1. Nb3N [Pnma]: r2SCAN cell volume 241.9 Å³, number of atoms in the cell 16
2. Hf2TiPd9 [P4/mmm]: r2SCAN cell volume 185.3 Å³, number of atoms in the cell 12, volume per atom 15.44 Å³
3. Li7Ge2 [P-3m1]: PBEsol cell volume (9 atoms) 133.3 Å³, volume per atom 14.81 Å³
4. rocksalt manganese mononitride [Fm-3m]: r2SCAN cell volume 73.52 Å³, number of atoms in the cell 8, volume per atom 9.190 Å³
5. CsTiSe2 [C2/c]: PET-OMat-S (machine-learned potential) cell volume 600.7 Å³, number of formula units Z 4
6. Sc2HfZr2 [Cmcm]: r2SCAN cell volume (Z = 4) 472.6 Å³
7. ScTaO4 [P-4m2]: PBEsol cell volume 62.53 Å³, number of formula units Z 1, volume per atom 10.42 Å³
8. ordered Mg0.5Cd0.5O [P-4m2]: SCAN cell volume 55.38 Å³, number of atoms in the cell 4
9. CsCdSb [P6_3/mmc]: r2SCAN cell volume (Z = 2) 245.4 Å³
10. TaMo2O6 [P4_2nm]: HSE06 cell volume 208.8 Å³, number of atoms in the cell 18
11. HfWN2 [P-6m2]: PBEsol cell volume 42.48 Å³, number of formula units Z 1
12. LaRhAs [P6_3/mmc]: r2SCAN cell volume 132.3 Å³, number of formula units Z 2, volume per atom 22.05 Å³
13. Sc4FeIr [P4/mmm]: BEEF-vdW cell volume 117.7 Å³, number of formula units Z 1
14. ZnMn5Cl12 [C2/m]: r²SCAN+U+rVV10 cell volume 811.1 Å³, number of formula units Z 2
15. Ta2MoCN2 [Amm2]: PBE cell volume 136.8 Å³, number of atoms in the cell 12, volume per atom 11.40 Å³
16. MgHgGe2P4 [I-4]: SevenNet-0+D3(BJ) (machine-learned potential) cell volume (16 atoms) 351.8 Å³
17. MoGeSi [Pmn2_1]: PET-OMat-S (machine-learned potential) cell volume 181.9 Å³, number of formula units Z 4
18. LiMnIrO6 [P312]: r2SCAN (remark: doubtful) cell volume (Z = 1) 95.59 Å³
19. BaSr2SnC [P4/mmm]: PBEsol cell volume (5 atoms) 152.6 Å³
20. Zr3CoBi [P2_1/m]: r²SCAN+rVV10 cell volume 209.9 Å³, number of formula units Z 2
21. Y3Au2Ge [P4/mmm]: PBEsol cell volume (Z = 1) 133.4 Å³
22. GaAlNAs [P3m1]: PBE cell volume 68.46 Å³, number of atoms in the cell 4, volume per atom 17.12 Å³
23. Cr9Te16 [P-3m1]: r²SCAN+rVV10 cell volume (25 atoms) 640.5 Å³, volume per atom 25.62 Å³
24. CaCu2Sn [P4/mmm]: PBEsol cell volume 73.95 Å³, number of atoms in the cell 4
25. rocksalt lanthanum arsenide [Fm-3m]: r2SCAN cell volume 238.0 Å³, number of atoms in the cell 8
26. Y3InAlN5 [Cm]: PBE cell volume 281.3 Å³, number of atoms in the cell 20, volume per atom 14.07 Å³
27. Zn2Sn2P3Sb [C2]: r²SCAN0+SOC cell volume (16 atoms) 389.6 Å³
28. LiAuTe [Cmcm]: PBEsol cell volume (12 atoms) 272.7 Å³, volume per atom 22.72 Å³
29. Mg4La2PtLi [Pm]: PBEsol cell volume (Z = 1) 190.6 Å³, volume per atom 23.83 Å³
30. alpha-tin [Fd-3m]: MACE-MPA-0 (machine-learned potential) cell volume (8 atoms) 286.4 Å³, volume per atom 35.80 Å³
31. ordered ZnSe0.25Te0.75 [Pmm2]: r²SCAN+D3(BJ) cell volume 212.1 Å³, number of atoms in the cell 8, volume per atom 26.52 Å³
32. MgCdCl2 [R-3m]: r²SCAN+rVV10 cell volume (hexagonal axes) 320.6 Å³, number of formula units Z 3, volume per atom 26.71 Å³